{"formula": "monoclinic cesium scandium zirconium sulfide Cs2Sc2ZrS6", "sg": "C2/m, No. 12", "xc": "r2SCAN+rVV10", "elastic constant C11 [GPa]": 93.1, "elastic constant C12 [GPa]": 27.5, "elastic constant C13 [GPa]": 17.9, "elastic constant C22 [GPa]": 96.1, "elastic constant C23 [GPa]": 20.0, "elastic constant C33 [GPa]": 80.2}
{"formula": "monoclinic C13H6O4S5", "sg": "Cm, No. 8", "xc": "r2SCAN+rVV10", "elastic constant C46 [GPa]": 3.2}